| formula | space group | functional | mean interband ε2 from 800 to 2500 nm |
|---|---|---|---|
| LaRu$_2$Sn$_2$B | No. 123 | r2SCAN meta-GGA | 18 |
| La$_2$BC$_2$ | No. 12 | r2SCAN meta-GGA | 7.4 |